First-principles data

Within r2SCAN+rVV10, Cs6At2Br3 (C2/m, no. 12) is found to have an astatine electric field gradient (Vzz) of 3.35 ×10²¹ V/m² and an EFG asymmetry parameter η at the At site of 0.04.

Within r2SCAN+rVV10, Y2AlTe (Cmcm) is found to have an aluminum electric field gradient (Vzz) of 0.82 ×10²¹ V/m², an EFG asymmetry parameter η at the Al site of 0.90, a size of the Al NMR quadrupolar coupling CQ of 2.91 MHz, a highest ν_NQR(Al) of 0.782 MHz, a tellurium electric field gradient (Vzz) of 2.30 ×10²¹ V/m² and an EFG asymmetry parameter η at the Te site of 0.71.

K3WCl2F6 (P-3m1, no. 164) was studied in r2SCAN+U, where its chlorine electric field gradient (Vzz) equals 1.83 ×10²¹ V/m², its EFG asymmetry parameter η at the Cl site equals 0.00, its size of the Cl NMR quadrupolar coupling CQ equals 3.62 MHz, its highest ν_NQR(Cl) equals 1.81 MHz, its fluorine electric field gradient (Vzz) equals 7.96 ×10²¹ V/m² and its EFG asymmetry parameter η at the F site equals 0.65.

(C8H14N2)Br2 (P-1, no. 2) was studied in r2SCAN+rVV10, where its nitrogen electric field gradient (Vzz) equals 1.94 ×10²¹ V/m², its EFG asymmetry parameter η at the N site equals 0.18, its size of the N NMR quadrupolar coupling CQ equals 0.958 MHz, its highest ν_NQR(N) equals 0.762 MHz, its bromine electric field gradient (Vzz) equals -5.61 ×10²¹ V/m² and its EFG asymmetry parameter η at the Br site equals 0.27.

SrBi2O6 (P-31m, no. 162) was studied in r²SCAN, where its strontium electric field gradient (Vzz) equals -1.76 ×10²¹ V/m², its EFG asymmetry parameter η at the Sr site equals 0.00, its size of the Sr NMR quadrupolar coupling CQ equals 13.0 MHz, its highest ν_NQR(Sr) equals 2.17 MHz, its bismuth electric field gradient (Vzz) equals 11.6 ×10²¹ V/m² and its EFG asymmetry parameter η at the Bi site equals 0.00.

Within r²SCAN, LiTh2Si2 (P4/mbm, no. 127) is found to have a lithium electric field gradient (Vzz) of 0.01 ×10²¹ V/m², a thorium electric field gradient (Vzz) of 31.0 ×10²¹ V/m², an EFG asymmetry parameter η at the Th site of 0.26, a size of the Th NMR quadrupolar coupling CQ of 2331 MHz, a highest ν_NQR(Th) of 690 MHz and a silicon electric field gradient (Vzz) of -2.44 ×10²¹ V/m².

Within r²SCAN, Sc4RhPd2Ag (R-3m, no. 166) is found to have a silver electric field gradient (Vzz) of -0.76 ×10²¹ V/m² and an EFG asymmetry parameter η at the Ag site of 0.00.

Within r2SCAN+rVV10, KAsS3 (P21, no. 4) is found to have a potassium electric field gradient (Vzz) of 0.52 ×10²¹ V/m², an EFG asymmetry parameter η at the K site of 0.80, a size of the K NMR quadrupolar coupling CQ of 0.758 MHz, a highest ν_NQR(K) of 0.417 MHz, an arsenic electric field gradient (Vzz) of -22.7 ×10²¹ V/m² and an EFG asymmetry parameter η at the As site of 0.33.

Within r²SCAN, Sc2TiAuO (P4/mmm, no. 123) is found to have a scandium electric field gradient (Vzz) of 1.18 ×10²¹ V/m², an EFG asymmetry parameter η at the Sc site of 0.42, a size of the Sc NMR quadrupolar coupling CQ of 6.29 MHz, a highest ν_NQR(Sc) of 1.32 MHz, a titanium electric field gradient (Vzz) of -3.64 ×10²¹ V/m² and an EFG asymmetry parameter η at the Ti site of 0.00.

Ca4AgGa (C2/c, no. 15) was studied in r²SCAN, where its silver electric field gradient (Vzz) equals 7.92 ×10²¹ V/m², its EFG asymmetry parameter η at the Ag site equals 0.11, its gallium electric field gradient (Vzz) equals 5.75 ×10²¹ V/m², its EFG asymmetry parameter η at the Ga site equals 0.37, its size of the Ga NMR quadrupolar coupling CQ equals 23.8 MHz and its highest ν_NQR(Ga) equals 12.1 MHz.

Fr2Li3GaO4 (Ibam, no. 72) was studied in r²SCAN, where its francium electric field gradient (Vzz) equals -10.6 ×10²¹ V/m², its EFG asymmetry parameter η at the Fr site equals 0.11, its gallium electric field gradient (Vzz) equals 7.95 ×10²¹ V/m², its EFG asymmetry parameter η at the Ga site equals 0.01, its size of the Ga NMR quadrupolar coupling CQ equals 32.9 MHz and its highest ν_NQR(Ga) equals 16.4 MHz.

CoRh2Ir8 (C2/m, no. 12) was studied in r²SCAN, where its cobalt electric field gradient (Vzz) equals -0.97 ×10²¹ V/m², its EFG asymmetry parameter η at the Co site equals 0.14, its size of the Co NMR quadrupolar coupling CQ equals 9.82 MHz, its highest ν_NQR(Co) equals 2.10 MHz, its rhodium electric field gradient (Vzz) equals -0.44 ×10²¹ V/m² and its EFG asymmetry parameter η at the Rh site equals 0.66.

Within r²SCAN, BaCaMgSn2 (I-4m2) is found to have a tin electric field gradient (Vzz) of -22.3 ×10²¹ V/m² and an EFG asymmetry parameter η at the Sn site of 0.65.

Cr2FeB2 (P4/mbm, no. 127) was studied in r²SCAN, where its chromium electric field gradient (Vzz) equals 0.98 ×10²¹ V/m², its EFG asymmetry parameter η at the Cr site equals 0.92, its size of the Cr NMR quadrupolar coupling CQ equals 3.55 MHz, its highest ν_NQR(Cr) equals 2.01 MHz, its iron electric field gradient (Vzz) equals 1.26 ×10²¹ V/m² and its EFG asymmetry parameter η at the Fe site equals 0.00.

C4H14N2O11S2U (C2/c, no. 15) was studied in r2SCAN+rVV10, where its sulfur electric field gradient (Vzz) equals -2.41 ×10²¹ V/m², its EFG asymmetry parameter η at the S site equals 0.63, its size of the S NMR quadrupolar coupling CQ equals 4.04 MHz and its highest ν_NQR(S) equals 2.15 MHz.

Within r²SCAN, Ca3Cu4Si4 (Immm, no. 71) is found to have a copper electric field gradient (Vzz) of -2.34 ×10²¹ V/m², an EFG asymmetry parameter η at the Cu site of 0.55, a size of the Cu NMR quadrupolar coupling CQ of 12.4 MHz and a highest ν_NQR(Cu) of 6.52 MHz.